r²SCAN run on orthorhombic MoNiRh intermetallic in Imm2 finished: unscreened Drude plasma energy = 5.98 eV, unscreened plasma energy (minimum over polarisation directions) = 4.31 eV, lowest bulk plasmon energy = 12.01 eV, plasmonic figure of merit −ε′/ε″ at 633 nm = 0.06, solar absorptance at zero transmittance = 33 %, visible light transmittance of a 10 nm film = 10 %
r²SCAN run on hexagonal Ba3Te2O9 in P6_3/mmc finished: average QTAIM charge of Ba = 1.65 e, average QTAIM charge of Te = 3.30 e, average QTAIM charge of O = -1.29 e
HSE06 + spin-orbit coupling run on orthorhombic Rb2P2S6 in Immm, conduction electrons finished: Seebeck coefficient (1e+18 cm⁻³ doping, 300 K) = -565 μV/K, Seebeck coefficient (1e+19 cm⁻³ doping, 300 K) = -368 μV/K, Seebeck coefficient (1e+20 cm⁻³ doping, 300 K) = -184 μV/K, Seebeck coefficient (1e+21 cm⁻³ doping, 300 K) = -48 μV/K
r2SCAN+rVV10 run on a-In–Hf–Zn–Ga–O (22.3 at.% In, 9.4 at.% Hf, 4.7 at.% Zn, 2.7 at.% Ga and 60.9 at.% O) (remark: a learned potential made the glass) finished: material density = 7.428 g/cm³, tensile modulus = 118.128 GPa, ⟨CN_cation⟩ = 5.603, bond length (mean) = 2.116 angstrom, energy of formation ΔEf = -2.304 eV per atom
r2SCAN and r2SCAN+rVV10 run on triclinic Ba2SeS6 in P-1 finished: static dielectric constant ε0 = 11.6
r2SCAN+rVV10 run on monoclinic C15H17BrN2O4 in P2_1 finished: nitrogen 2p occupation number per atom = 3.7, occupied N 2p band centre relative to the VBM = -5.07 eV, bromine 4p occupation number per atom = 5.1, occupied Br 4p band centre relative to the VBM = -1.11 eV
r²SCAN run on tetragonal yttrium palladium silicide (Y2Pd5Si2) in P4/mmm, (101) facet, top layer half a plane of YPd, then Pd finished: average surface energy of the two slab faces = 1.77 J/m^2, average of the principal surface stresses (mean of both faces, tension positive) = 0.8 N/m
HSE run on triclinic HfSnPtSeS5 in P1 (remark: doubtful: it includes the strain energy of another functional's geometry) finished: alloy formation enthalpy from the P312 parent compounds HfSnPtS6 and HfSnPtSe6 = -1.157 meV/atom
r²SCAN run on hexagonal hafnium tantalum boride (Hf2TaB6) in P6/mmm finished: Hf 5d PDOS at EF (states/eV/Hf atom) = 0.33, Ta 5d PDOS at EF (states/eV/Ta atom) = 0.53, B 2p PDOS at EF (states/eV/B atom) = 0.076
r²SCAN run on tetragonal Pd2AuAl2 intermetallic in P4/mbm (remark: elastically unstable) finished: elastic stiffness C11 = 122 GPa, elastic stiffness C12 = 253 GPa, elastic stiffness C13 = 110 GPa, elastic stiffness C33 = 229 GPa, elastic stiffness C44 = 47.2 GPa, elastic stiffness C66 = 45.5 GPa
r²SCAN run on monoclinic calcium palladium arsenide (Ca2Pd6As) in C2/m finished: elastic stiffness C44 = 20.3 GPa, elastic stiffness C55 = 39.7 GPa, elastic stiffness C66 = 37.1 GPa, elastic stiffness C15 = 3.0 GPa, elastic stiffness C25 = -0.9 GPa, elastic stiffness C35 = 5.4 GPa
HSE06 + spin-orbit coupling run on junction between AlAs1−xPx (x = 0.0625) and AlxGa1−xAs (x = 0.1875), coherently strained to (001)-oriented GaAs finished: electron barrier from the first layer into the second layer = 0.056 eV, hole barrier from the first layer into the second layer = -0.508 eV, calculated band gap Eg of the first layer = 1.987 eV, calculated band gap Eg of the second layer = 1.534 eV
DD-RSH-CAM run on trigonal ScAlTeO6 in P-31c, Te vacancy (remark: further charges may be stable) finished: trap level Et − Ev (+3/+1) = 2.65 eV, trap depth Ec − Et (+3/+1) = 4.50 eV, trap level Et − Ev (+1/0) = 3.12 eV, trap depth Ec − Et (+1/0) = 4.03 eV, trap level Et − Ev (0/−2) = 3.83 eV, trap depth Ec − Et (0/−2) = 3.32 eV
r2SCAN+rVV10 run on orthorhombic cesium gadolinium zinc selenide (CsGdZnSe3) in Cmcm, 600 K finished: κL = 0.73 W m⁻¹ K⁻¹, isotopically pure lattice thermal conductivity = 0.73 W m⁻¹ K⁻¹, phonon thermal conductivity κph in grains of size 100 nm = 0.64 W m⁻¹ K⁻¹, lattice contribution to the thermal diffusivity = 0.53 mm²/s, constant-volume heat capacity = 1.37 MJ/(m³ K), heat-capacity-weighted anharmonic phonon linewidth as a percentage of frequency = 4.8
r²SCAN run on monoclinic tantalum tungsten gallium carbide (Ta4W2Ga3C3) in C2/c finished: tantalum 5d occupation number per atom = 3.9, Ta 5d-band center vs. EF (occupied states) = -3.87 eV, tungsten 5d occupation number per atom = 4.9, W 5d-band center vs. EF (occupied states) = -3.85 eV, gallium 4s occupation number per atom = 1.1, Ga 4s-band center vs. EF (occupied states) = -7.16 eV
r2SCAN + spin-orbit coupling run on rhombohedral Ba2PCl in R-3m (remark: The undoped crystal's own electrons and holes change the coefficient by 10 μV/K or more up to 10¹⁸ per cm³ at 900 K, and the second set's often at heavier doping and lower temperature too. Those values hang on the gap, and on giving electrons and holes the same relaxation time. r2SCAN usually makes a gap too narrow. HSE06 gives these bands a gap of 1.81 eV) finished: σaa/τ at zero doping and T = 900 K = 0.0078 ×10¹⁸ per Ω m s, σc/τ (undoped, 900 K) = 0.0077 ×10¹⁸ per Ω m s
r²SCAN run on monoclinic copper titanium telluride (Cu2TiTe3) in C2/m, 3d core orbital of tellurium, reference: NiTe2, in space group 164 finished: Fermi-level-referenced binding energy (BE) = 572.71 eV, shift in binding energy = 0.09 eV, initial-state CLS = -0.58 eV, screening correction to the initial-state core-level shift = 0.67 eV
HSE run on 4H-SiC, complex of an O-on-C substitution and a S-on-C substitution (remark: O_C–S_C(+4) may not be converged) finished: trap level Et − Ev (+4/+2) = 0.78 eV, trap depth Ec − Et (+4/+2) = 2.36 eV
r2SCAN+rVV10 run on rhombohedral RbHoS2(0001)/cubic InP(111)A stack, lattice match 3 finished: separation work = 0.326 J/m^2, shortest interatomic distance across the interface = 3.44 angstrom, interface dipole (ID) = -1.59 eV
HSE run on tetragonal cesium thallium magnesium bromide (Cs2TlMg2Br7) in I4/mmm finished: calculated band gap = 4.50 eV
r2SCAN+rVV10 with HSE06 band edges run on cubic CdTe(110)/cubic CaO(100) interface, lattice match 2 finished: hole barrier from the film into the substrate = 0.874 eV, electron barrier from the substrate into the film = -3.15 eV
HSE run on cubic zirconium tin oxide (Zr3SnO8) in P-43m, Bi-on-Sn substitution, sublattice concentration 1/4 finished: calculated largest gap near EF = 2.285 eV, calculated occupied-unoccupied gap = 1.346 eV, net magnetic moment of the simulation cell (spin only) = 1 μB, largest local spin magnetic moment μ_spin = 0.162 μB
BLYP run on cubic Cd4As2I3 in Pa-3 finished: calculated smallest direct gap = 0.83 eV
r²SCAN run on tetragonal Sc4Mg3Ag intermetallic in P4/mmm finished: absorptive part of the interband relative permittivity at 0.5 eV = 41, absorptive part of the interband relative permittivity at 0.75 eV = 25, absorptive part of the interband relative permittivity at 1 eV = 18, absorptive part of the interband relative permittivity at 1.25 eV = 18, absorptive part of the interband relative permittivity at 1.5 eV = 19, absorptive part of the interband relative permittivity at 2 eV = 16
r²SCAN run on Th(SeO3)(SeO4) in P21/c finished: calculated smallest direct gap = 4.78 eV, calculated electronic band gap Eg with SOC included = 4.79 eV
r2SCAN+rVV10 with HSE06 band edges run on orthorhombic Ag2SO4(001)/cuprite Cu2O(111) interface finished: hole barrier from the film into the substrate = -1.62 eV, electron barrier from the substrate into the film = -0.410 eV
PBEsol + spin-orbit coupling run on tetragonal BaCuIn2Sn intermetallic in I4mm finished: plasma energy ħω_p along a = 5.0 eV, plasma energy along the c axis = 3.8 eV
r2SCAN+U+rVV10 run on MnInCl6 in C2 finished: E above hull = 17 meV/atom, D_calc = 3.21 g/cm³
r2SCAN+rVV10 with HSE06 band edges run on fcc Pt(100)/orthorhombic Bi2GeO5(110) Schottky contact (remark: this method failed a lab check: a barrier's change between two metals on one substrate) finished: Schottky barrier to the conduction band = 1.86 eV, Schottky barrier to the valence band = 1.67 eV
r2SCAN+rVV10 run on cubic indium telluride (InTe) in Fm-3m, (111) facet finished: vacuum work function = 4.12 eV
r²SCAN run on monoclinic CsCmW2O8 in C2/c finished: conduction-band effective mass = 3.60 m0
r²SCAN run on monoclinic sodium gallium fluoride (Na3GaF6) in P2_1/c, (10-1) facet, top layer F, then F, F and Na, from the bulk band edges finished: surface electron affinity = 2.13 eV